{"formula": "Ba2PdPtGa6", "sg": "R-3m, No. 166", "xc": "r2SCAN", "imaginary part of the interband dielectric function at 3 eV": 13, "imaginary part of the interband dielectric function at 5 eV": 5.6}
{"formula": "Y2Fe2Al", "sg": "Immm, No. 71", "xc": "r2SCAN", "first-neighbor distance r(Fe–Fe) [Å]": 2.49, "first-neighbor distance r(Fe–Al) [Å]": 2.58, "first-neighbor distance r(Y–Fe) [Å]": 3.01}
{"formula": "Zn3Al2Te6", "sg": "R3", "xc": "r²SCAN with spin–orbit coupling", "intrinsic conductivity per unit relaxation time (σ/τ) at T = 900 K [×10¹⁸ per Ω m s]": 0.00011}
{"formula": "La3BC2N", "sg": "Cmcm", "case": "(100) surface", "xc": "PBEsol", "surface energy [J m⁻²]": 0.78}
{"formula": "CaMg2Al", "sg": "Cmcm, No. 63", "xc": "r2SCAN", "intraband plasma frequency [eV]": 4.13, "root-mean-square Fermi velocity [×10⁵ m/s]": 5.92, "resistivity–mean free path product (ρλ) [×10⁻¹⁶ Ω m²]": 18.3, "lowest plasma frequency ω_p [eV]": 3.89, "maximum Drude plasma frequency [eV]": 4.39, "ρ_0λ along the best axis [×10⁻¹⁶ Ω m²]": 17.4}
{"formula": "MgBi2Te4", "sg": "R-3m, No. 166", "xc": "optPBE-vdW", "bulk elastic modulus [GPa]": 28}
{"formula": "Sc2TiO5", "sg": "Amm2", "xc": "r2SCAN", "modulus of rigidity (G) [GPa]": 71, "modulus of elasticity in tension [GPa]": 188}
{"formula": "ordered Hg0.25Cd0.75Cl2", "sg": "R-3m, No. 166", "case": "O dopant on a Cl site (O_Cl), site 18h at 0.16 0.84 0.58", "xc": "r²SCAN+rVV10 with HSE06 band edges", "transition level ε(2+/+) measured from the VBM [eV]": 0.05, "transition level ε(2+/+) measured down from the CBM [eV]": 3.73, "transition level ε(0/-) measured from the VBM [eV]": 1.66, "transition level ε(0/-) measured down from the CBM [eV]": 2.12}
{"formula": "YPtAgAu", "sg": "F-43m, No. 216", "xc": "r2SCAN", "heat of formation [eV/atom]": -0.69}
{"formula": "Ti3MoC2N2", "sg": "P4mm, No. 99", "xc": "r2SCAN", "heat of formation [eV/atom]": -1.24}
{"formula": "RbCm2F8", "sg": "C2/m, No. 12", "xc": "r2SCAN", "mean atomic volume [Å^3/atom]": 15.4}
{"formula": "BiGeF5", "sg": "P1, No. 1", "xc": "r2SCAN", "pressure coefficient of the band gap dE_g/dP [meV/GPa]": -135, "calculated ∂E_g/∂(ln V) [eV]": 1.43, "bulk modulus [GPa]": 10.6}
{"formula": "Ba13Au14As14", "sg": "P-3", "case": "(2-1-11) surface", "xc": "r2SCAN", "surface energy [J m⁻²]": 0.63}
{"formula": "HfCu5Al7", "sg": "Imm2, No. 44", "xc": "r2SCAN", "abs. cross section per particle volume (small sphere in water, 400–700 nm) [μm²/μm³]": 10, "abs. cross section per particle volume (small sphere in water, 700–1350 nm) [μm²/μm³]": 4.0}
{"formula": "Ba3CoRu2O9", "sg": "P-3m1", "case": "at 600 K", "xc": "r²SCAN+U", "lattice thermal conductivity along the a axis [W/(m K)]": 3.4, "phonon thermal conductivity along b [W/(m K)]": 3.4, "lattice thermal conductivity κ_l in the c direction [W/(m K)]": 3.0}
{"formula": "CaCoP2O7", "sg": "P2_1/c, No. 14", "xc": "r²SCAN+U", "heat of formation [eV/atom]": -2.62}